Computed values

Within HSE06 hybrid DFT, trigonal BaY2Se3 (space group P-3m1) (P-3m1 ordered phase) (remark: doubtful: it includes the strain energy of another functional's geometry) is found to have an energy relative to the C2/m order of 18.94 meV/atom.